{"compound": "B4 ZnO", "system": "Cl_O", "method": "HSE06", "remark": "shallow levels aren't counted", "lowest-energy charge state throughout the bandgap [e]": 1}
{"compound": "zincblende SiGe", "space_group": "No. 216", "system": "P_Si-B_Si pair, ordered arrangement of the alloy atoms", "method": "HSE06", "remark": "B_Si–P_Si(0) can rearrange into a lower defect; shallow levels aren't counted", "lowest-energy charge state throughout the bandgap [e]": 0}
{"compound": "cuprite Cu2O", "system": "V_O-Na_Cu pair", "method": "HSE06", "remark": "shallow levels aren't counted", "lowest-energy charge state throughout the bandgap [e]": 0}
{"compound": "monoclinic InGaZnO4", "space_group": "No. 10", "system": "F_O-Al_Zn pair, ordered arrangement of the alloy atoms", "method": "HSE06", "remark": "shallow levels aren't counted", "lowest-energy charge state throughout the bandgap [e]": 2}